Calculated properties

formula  space group  theory  total spin moment [μB/formula unit]
H2POI3  Cm  optB86b-vdW  0.00
orthorhombic Rb3S4Ta  Pnma  r²SCAN+rVV10  0.00
smithsonite (CO3Zn)  R-3c  rev-vdW-DF2  0.00
MnPtSi2  P21/m  DFT-PBEsol  0.00